Simulation summary

formula & symmetry & theory & result \\
\hline
tetragonal Sr₃Sn₄Sb & I4/mcm, No. 140 & DFT-r2SCAN & normalized first moment of the occupied Sb 5p projected density of states about E_F -1.14 eV \\
monoclinic InTe₂ & C2/m, No. 12 & r2SCAN+rVV10 & normalized first moment of the occupied Te 5p projected density of states about E_F -2.74 eV \\
cubic Mn₅GaS₈ & F-43m, No. 216 & DFT-r2SCAN & normalized first moment of the occupied S 3p projected density of states about E_F -3.55 eV \\
monoclinic Cu₅Ge₂Se₇ & C2, No. 5 & DFT-r2SCAN & normalized first moment of the occupied Se 4p projected density of states about E_F -3.74 eV \\
monoclinic Y₄GeSbSe₂ & P2/m, No. 10 & r2SCAN+rVV10 & normalized first moment of the occupied Sb 5s projected density of states about E_F -9.89 eV; number of electrons in occupied 5p states per Sb atom 3.9; normalized first moment of the occupied Sb 5p projected density of states about E_F -2.87 eV; number of electrons in occupied 4p states per Se atom 4.7; normalized first moment of the occupied Se 4p projected density of states about E_F -4.71 eV \\
rhombohedral Cr₄SnSe₈ & R-3m, No. 166 & DFT-r2SCAN & normalized first moment of the occupied Se 4p projected density of states about E_F -2.76 eV \\
monoclinic Ca₂HfTiAs₄ & P2/m, No. 10 & DFT-r2SCAN & normalized first moment of the occupied As 4p projected density of states about E_F -2.58 eV \\
rhombohedral AgSbSe₂ (silver antimony selenide) & R-3m, No. 166 & DFT-r2SCAN & normalized first moment of the occupied Se 4p projected density of states about E_F -3.48 eV \\
orthorhombic La₅As₄Te & Immm, No. 71 & r2SCAN+rVV10 & normalized first moment of the occupied As 4p projected density of states about E_F -2.28 eV; number of electrons in occupied 5s states per Te atom 1.6; normalized first moment of the occupied Te 5s projected density of states about E_F -11.93 eV; number of electrons in occupied 5p states per Te atom 4.4; normalized first moment of the occupied Te 5p projected density of states about E_F -3.69 eV \\